Computed values

Ta5Se2 (I4/mmm, no. 139) | optB86b-vdW | cell volume V: 262.8 Å³ | number of atoms in the cell: 14 | volume per atom: 18.77 Å³
IrB3 (P-6m2, no. 187) | SG4 | cell volume V: 33.57 Å³ | number of formula units Z: 1
K4BeAs2 (R-3m, no. 166) | r2SCAN+rVV10 | cell volume V (hexagonal axes, Z = 3): 705.8 Å³
VCo7 (Fm-3m) | r²SCAN | cell volume V (32 atoms): 352.6 Å³ | volume per atom: 11.02 Å³